Calculated properties

Within r²SCAN+U, PbCu2O2 (C2/c) is found to have a formation energy per atom of -0.9 eV/atom.
amorphous silicon lanthanum zirconium oxide (Si$_{0.67}$La$_{0.2}$Zr$_{0.13}$O$_{1.9}$) was studied in r²SCAN+rVV10 (remark: a learned potential made the glass), where its mass density (ρ) equals 3.61 g/cm³.
amorphous Te-Ge-Se (22 at.% Ge and 20 at.% Se, balance Te) was studied in r²SCAN+rVV10 (remark: a learned potential made the glass), where its mass density (ρ) equals 5.090 g/cm³, its modulus of elasticity equals 17.143 GPa, its mean coordination equals 2.460, its mean bond distance equals 2.597 Å and its formation energy E$_f$ equals -0.002 eV/atom.
Co$_4$LiGaGe$_2$ (P4/mmm, No. 123) was studied in HSE06 (remark: doubtful: it includes the strain energy of another functional's geometry), where its formation energy per atom equals 0.0 eV/atom.